According to rev-vdW-DF2, germanium tetrahydride (GeH4) in I-43m, No. 217 (remark: doubtful: two programs disagree under rev-vdW-DF2) has a unit cell volume of 150.5 Å³ and a number of atoms in the cell of 10.
According to rev-vdW-DF2, PbSi3C6 in R3m, No. 160 has a unit cell volume (hexagonal axes) of 336.0 Å³ and a number of atoms in the cell of 30.
At the DFT-PBE level, NaYO2 in R-3m shows a unit cell volume (hexagonal axes) of 169.0 Å³ and a number of formula units Z of 3.
According to r2SCAN+rVV10, LaScTe3 in Pnma has a unit cell volume (20 atoms) of 603.6 Å³ and a volume per atom of 30.18 Å³.
At the r2SCAN0 level, K2LiAlF6 in P63mc, No. 186 shows a unit cell volume of 243.0 Å³ and a number of atoms in the cell of 20.
According to DFT (r2SCAN), RbKSnO3 in C2/c, No. 15 has a unit cell volume (Z = 4) of 447.8 Å³ and a volume per atom of 18.66 Å³.
According to BEEF-vdW, AlB2-type ZrB2 in P6/mmm has a unit cell volume (3 atoms) of 30.83 Å³.
According to DFT (LDA), TaV2Mn in Immm, No. 71 has a unit cell volume (Z = 2) of 104.8 Å³.
According to PET-OMAD-S (machine-learned potential), NaInS2 in R-3m, No. 166 has a unit cell volume (hexagonal axes) of 249.3 Å³ and a number of formula units Z of 3.
According to DFT (r2SCAN), Cu3SbSe4 in Pmm2, No. 25 has a unit cell volume (Z = 1) of 182.9 Å³.
According to DFT-PBEsol, Rh7Zn in Fm-3m, No. 225 has a unit cell volume of 430.7 Å³ and a number of atoms in the cell of 32.
At the DFT-PBEsol level, La3Al2 in Immm, No. 71 shows a unit cell volume (Z = 2) of 278.2 Å³ and a volume per atom of 27.82 Å³.
According to DFT (r2SCAN), cesium orthovanadate (Cs3VO4) in Pnma, No. 62 has a unit cell volume of 741.4 Å³, a number of formula units Z of 4 and a volume per atom of 23.17 Å³.
At the LAK level, C15b MgGdNi4 shows a unit cell volume of 355.5 Å³ and a number of formula units Z of 4.
According to DFT (r2SCAN), CaNi5As3 in Cmcm has a unit cell volume of 521.6 Å³ and a number of formula units Z of 4.
According to DFT-PBEsol, BeAg2SnTeS3 in P1, No. 1 has a unit cell volume (Z = 1) of 179.8 Å³ and a volume per atom of 22.48 Å³.
According to DFT-PBE, Cu2ZnHfSe4 in C2, No. 5 has a unit cell volume of 380.6 Å³ and a number of formula units Z of 2.
At the hybrid DFT (HSE06) level, HfScB4 in P6/mmm, No. 191 shows a unit cell volume (Z = 1) of 59.49 Å³.
According to rev-vdW-DF2, hafnia (HfO2) in P-3m1, No. 164 has a unit cell volume of 40.97 Å³, a number of formula units Z of 1 and a volume per atom of 13.66 Å³.
At the DFT-PBEsol level, Hf2ZrTiS8 in I-4, No. 82 shows a unit cell volume of 472.5 Å³ and a number of formula units Z of 2.
According to MACE-MPA-0 (machine-learned potential), Ba6In2ON in Fm-3m, No. 225 has a unit cell volume of 1393 Å³ and a number of atoms in the cell of 40.
According to r2SCAN0, Ca7Ag(O2)8 in P1, No. 1 has a unit cell volume (Z = 1) of 297.1 Å³.
At the PET-MAD-S 1.6 (machine-learned potential) level, WMoO6 in P4/n, No. 85 shows a unit cell volume of 218.7 Å³, a number of formula units Z of 2 and a volume per atom of 13.67 Å³.
According to DFT (r2SCAN), Cd2Mg2STe3 in Cm, No. 8 has a unit cell volume of 506.2 Å³ and a number of atoms in the cell of 16.